First-principles data

Calculations on the 119Sn Mössbauer spectrum of LiCrSnF6 (space group P312) with DFT (r2SCAN) yield a chemical isomer shift of tin relative to SnO2 or CaSnO3 of 4.63 mm/s, an electric quadrupole splitting at the tin nucleus of 0.27 mm/s, an EFG V_zz (Sn) of -3.22 ×10²¹ V/m² and a quadrupole asymmetry parameter for tin of 0.00.
With r2SCAN+rVV10, we obtain for cubic In7Br9 (space group Pa-3) a mean Bader atomic volume of indium of 27.2 Å3 and a mean Bader atomic volume of bromine of 33.9 Å3.
With DFT (r2SCAN), we obtain for tetragonal Ag4Pd2Sr (space group I4/mmm) an E_form of -0.2 eV per atom.
Calculations on electrons in BaSiTe3 (space group P-1) with HSE06+SOC yield a thermoelectric power at 300 K and a carrier density of 1e+18 cm⁻³ of -594 uV/K, a thermoelectric power at 300 K and a carrier density of 1e+19 cm⁻³ of -397 uV/K, a thermoelectric power at 300 K and a carrier density of 1e+20 cm⁻³ of -210 uV/K and a thermoelectric power at 300 K and a carrier density of 1e+21 cm⁻³ of -53 uV/K.
Calculations on ScNi2Sb (space group P63/mmc) with DFT (r2SCAN) yield a volume of 16 Å³ per atom.
Calculations on a Ba vacancy in orthorhombic Ta6BaO16 (space group Amm2) (in the growth limit that most favours this defect) with r2SCAN with HSE06 band edges (remark: By its imaginary polar vibration the perfect crystal would distort at 0 K, and these numbers are for the undistorted form) yield an E_f(q = +2, E_F = E_VBM) of 2.73 eV, an E_f(q = +1, E_F = E_VBM) of 2.82 eV, an E_f(q = -1, E_F = E_VBM) of 3.05 eV and an E_f(q = -2, E_F = E_VBM) of 3.41 eV.
Calculations on BaIn2Sb4 (space group Pnma) with r2SCAN+rVV10 yield an EFG V_zz (Ba) of 1.05 ×10²¹ V/m², a quadrupole asymmetry parameter for barium of 0.45, a Ba NQCC (absolute value) of 6.01 MHz and a highest NQR transition frequency for Ba of 3.10 MHz.
Calculations on rhombohedral Al3In4Sb2As5 (space group R3m) ((10-10) biaxial strain, ε = -2.4%) with DFT-PBEsol yield a volume of 27 Å³ per atom.